Crystal  Symmetry  Functional  Result
CuSi2Sr  P21/m  r²SCAN  volume of the conventional unit cell 154.1 Å³; number of formula units Z 2
CaPtTe  I41md  SCAN+rVV10  volume of the unit cell 290.4 Å³; number of formula units Z 4; volume per atom 24.20 Å³
Cr3Nb4Si2V3  P-6m2  r²SCAN  unit-cell volume (Z = 1) 169.8 Å³
IrScTe  F-43m  r²SCAN  conventional cell volume 250.1 Å³; number of atoms in the cell 12
Hf2TiAlN  P4/mmm  r²SCAN  unit-cell volume 79.45 Å³; number of formula units Z 1
BeSTe2Zn2  P63mc  HSE06  cell volume V (12 atoms) 284.4 Å³; volume per atom 23.70 Å³
F9FrNi2Ra2  R3m  r2SCAN+U  volume of the unit cell (hexagonal axes, Z = 3) 668.6 Å³; volume per atom 15.92 Å³
Pb2SeTe  P3m1  PET-OMat-S (machine-learned potential)  cell volume V 163.7 Å³; number of formula units Z 1